{"formula": "Sr5Br8Cl2", "sg": "P4/n, #85", "xc": "r²SCAN+rVV10", "B/G ratio": 1.96, "compressional wave velocity [km/s]": 3.54, "shear wave velocity [km/s]": 1.95, "average sound velocity [km/s]": 2.18, "Debye temperature TD [K]": 208, "κ_min [W/(m·K)]": 0.43}
{"formula": "PuRb2I2Br4", "sg": "C2/m, #12", "xc": "r²SCAN+U", "largest spin magnetic moment in an atom-centered sphere [Bohr magnetons]": 4.10}
{"formula": "zinc-blende boron phosphide", "case": "H_i", "xc": "the study of a defect in HSE06 (with r²SCAN's lattice and size correction)", "HSE06 donor charge transition level below the conduction band minimum [eV]": 0.74, "HSE06 ionization energy of the deepest defect level, measured from the nearer band edge [eV]": 0.74}
{"formula": "cubic InP (111)B covered by trigonal SrZn2As2 (0001)", "xc": "r²SCAN+rVV10", "ideal work of separation (W_sep) [J m-2]": 1.24, "shortest interatomic distance across the interface [Å]": 2.29, "interface dipole (ID) [eV]": -0.281}
{"formula": "Ba2ZnSe3", "sg": "Pnma", "case": "at 300 K", "xc": "r²SCAN+rVV10", "κL along a in a single 100 nm grain [W/(m·K)]": 0.94, "κL ∥ b (within one 100 nm grain) [W/(m·K)]": 1.7, "intragrain lattice thermal conductivity along c for a grain size of 100 nm [W/(m·K)]": 0.92}
{"formula": "Cu4Ni3Y2", "sg": "Fmmm, #69", "xc": "DFT-r2SCAN", "hyperbolic window width [eV]": 0.00, "absorptive part ε2 of the interband dielectric function averaged from 800 to 2500 nm": 48}
{"formula": "SnGa3Ag12", "sg": "P4/mmm, #123", "xc": "DFT-r2SCAN", "Ag 4d projected DOS at the Fermi level (states/eV per Ag atom)": 0.059, "Ga 4s projected DOS at the Fermi level (states/eV per Ga atom)": 0.12, "Ga 4p projected DOS at the Fermi level (states/eV per Ga atom)": 0.63, "Sn 5s projected DOS at the Fermi level (states/eV per Sn atom)": 0.11, "Sn 5p projected DOS at the Fermi level (states/eV per Sn atom)": 0.63}
{"formula": "Mg5In3", "sg": "Fmmm", "xc": "optB86b-vdW", "mass per unit volume [g/cc]": 4.26, "energy above the convex hull of competing phases [meV per atom]": 4, "density of states at the Fermi level [per eV per atom]": 0.38}
{"formula": "V4C3", "sg": "Cmmm, #65", "xc": "DFT-r2SCAN", "shortest V–C bond length [Å]": 2.00}
{"formula": "Cs2O8IBr", "sg": "I-4m2, #119", "case": "+1% biaxial strain in the (001) plane", "xc": "HSE06+BSE", "binding energy of the lowest zero-momentum exciton [eV]": 2.854, "energy of the first bright exciton [eV]": 3.185}
{"formula": "NiHfSb", "sg": "Pmma, #51", "xc": "r²SCAN+D3(BJ)", "unit cell dimension a [Å]": 4.011, "b [Å]": 3.168, "c-axis length [Å]": 9.633, "mass per unit volume [g/cc]": 9.740, "avg. NN distance rNN [Å]": 2.557, "average distance from Sb to the nearest atom [Å]": 2.595}
{"formula": "RuAl (110) on BeO (11−20)", "xc": "r²SCAN+rVV10 with HSE06 band edges", "barrier height ΦBn [eV]": 5.07}
{"formula": "CrLiSe2", "case": "slab model of the (11-20) surface, about 7 Å thick ({110} on the underlying cubic axes)", "xc": "WC", "largest atomic spin magnetic moment [Bohr magnetons]": 3.099}
{"formula": "Bi2AgSe3Cl", "sg": "P21/m, #11", "case": "Se_Cl", "xc": "DFT-HSE06", "trap level Et − Ev (-/0) [eV]": 0.00, "trap depth Ec − Et (-/0) [eV]": 1.10}
{"formula": "Ag8BaTe6", "sg": "R-3, #148", "xc": "r²SCAN+rVV10", "average volume per atom [Å³ per atom]": 28.1}
{"formula": "IrHoSi3", "sg": "I4mm, #107", "xc": "r²SCAN+SOC", "remark": "The undoped crystal's own electrons and holes change the coefficient by 10 μV/K or more up to 10²¹ per cm³ at 300 K, up to 10²¹ at 600 K and up to 10²¹ at 900 K, and the second set's often at heavier doping and lower temperature too. Those values hang on the overlap, and on giving electrons and holes the same relaxation time. In the DFT code and without spin-orbit coupling, HSE06 gives these bands no gap", "thermopower S (undoped, a direction, 300 K) [μV/K]": 1, "thermopower S (undoped, a direction, 600 K) [μV/K]": 1, "thermopower S (undoped, a direction, 900 K) [μV/K]": 1, "c-axis Seebeck coefficient αc (undoped, T = 300 K) [μV/K]": 4, "c-axis Seebeck coefficient αc (undoped, T = 600 K) [μV/K]": 7, "c-axis Seebeck coefficient αc (undoped, T = 900 K) [μV/K]": 11}
{"formula": "CaS2C2O6F6", "sg": "R-3", "xc": "PBEsol+D3", "calculated direct band gap [eV]": 7.171}
{"formula": "In6TlO9F3", "sg": "P1, #1", "xc": "DFT-r2SCAN", "magnetization M [Bohr magnetons per atom]": 0.00}
{"formula": "Bi2SnIn3Ca3", "sg": "P-62m, #189", "xc": "r²SCAN+rVV10", "In NQCC (absolute value) [MHz]": 52.0, "highest NQR transition frequency for In [MHz]": 8.63, "principal component of the electric field gradient at the tin site [×10²¹ V/m²]": 6.61, "ηQ(Sn)": 0.00, "principal component of the electric field gradient at the bismuth site [×10²¹ V/m²]": -51.1, "ηQ(Bi)": 0.00}
{"formula": "IrRhNb2Ge2", "sg": "Pm, #6", "xc": "DFT-r2SCAN", "compression modulus [GPa]": 197}
{"formula": "spinel Sc2CdS4", "xc": "DFT-r2SCAN", "cV(298 K) [kJ/(kg K)]": 0.479}
{"formula": "LaMg2Si2", "sg": "I4/mmm", "xc": "DFT-r2SCAN", "lightness (L*)": 76, "a* value": -1, "CIE 1976 b* coordinate": 4, "chroma C*": 4}
{"formula": "Tb2Rh3Sn5", "sg": "Cmc21", "xc": "DFT-r2SCAN", "stiffness coefficient c44 [GPa]": 38.1, "stiffness coefficient c55 [GPa]": 54.9, "stiffness coefficient c66 [GPa]": 47.7}
{"formula": "TaHf2C", "sg": "C2, #5", "xc": "DFT-r2SCAN", "mass per unit volume [g/cc]": 13.50, "energy above the convex hull of competing phases [meV per atom]": 41, "cohesive energy [eV atom⁻¹]": 7.62, "density of states at the Fermi level [per eV per atom]": 0.62}
{"formula": "BiPd2Ca2", "sg": "Immm, #71", "xc": "DFT-r2SCAN", "Ca 3d projected DOS at the Fermi level (states/eV per Ca atom)": 0.18, "Pd 4d projected DOS at the Fermi level (states/eV per Pd atom)": 0.34, "Bi 6s projected DOS at the Fermi level (states/eV per Bi atom)": 0.024, "Bi 6p projected DOS at the Fermi level (states/eV per Bi atom)": 0.51}
{"formula": "magnesium indium telluride", "sg": "R-3m, #166", "xc": "r²SCAN+rVV10", "occupied Te 5p band center relative to the valence band maximum [eV]": -2.26}
{"formula": "KCrC2O6", "sg": "R-3, #148", "xc": "r²SCAN+U", "number of 3p electrons per potassium atom in filled states": 6.0, "occupied K 3p band center relative to the valence band maximum [eV]": -11.44, "number of 3d electrons per chromium atom in filled states": 4.1, "occupied Cr 3d band center relative to the valence band maximum [eV]": -2.02, "number of 2p electrons per carbon atom in filled states": 1.4, "occupied C 2p band center relative to the valence band maximum [eV]": -6.45}
{"formula": "SrGeWO6", "sg": "P312, #149", "case": "at 600 K", "xc": "DFT-r2SCAN", "50% quantile of the κL-weighted phonon frequency distribution for a 100 nm grain size [cm-1]": 60, "90% quantile of the κL-weighted phonon frequency distribution for a 100 nm grain size [cm-1]": 168}
{"formula": "CuPdNiTi", "sg": "I-4m2, #119", "xc": "DFT-r2SCAN", "average volume per atom [Å³ per atom]": 12.9}
{"formula": "Si2H2Cl4", "sg": "P21/c, #14", "case": "+1.5% uniaxial strain along [001]", "xc": "LAK", "remark": "doubtful", "orientationally averaged effective hole mass (harmonic average) [m_0]": 7.014}
{"formula": "yttrium pentaphosphate", "sg": "C2/c, #15", "case": "F_O, site 8f at 0.08 0.07 0.09, in the growth that favours it most", "xc": "r²SCAN with HSE06 band edges", "E_f(q = +1, EF = E_VBM) [eV]": -2.78, "E_f(q = 0, EF = E_VBM) [eV]": 2.38, "E_f(q = -1, EF = E_VBM) [eV]": 5.90}
{"formula": "AgP2", "sg": "P21/c", "xc": "HSE06+SOC", "intrinsic σ/τ along the most conductive axis at 600 K [×10¹⁸ per Ω m s]": 3.7e-05, "intrinsic σ/τ along the most conductive axis at 900 K [×10¹⁸ per Ω m s]": 0.0040, "relaxation-time-normalized conductivity at 600 K (undoped, second-highest principal value) [×10¹⁸ per Ω m s]": 3.6e-05, "relaxation-time-normalized conductivity at 900 K (undoped, second-highest principal value) [×10¹⁸ per Ω m s]": 0.0039, "undoped electrical conductivity over relaxation time along the third principal axis at 600 K [×10¹⁸ per Ω m s]": 1.8e-05, "undoped electrical conductivity over relaxation time along the third principal axis at 900 K [×10¹⁸ per Ω m s]": 0.0021}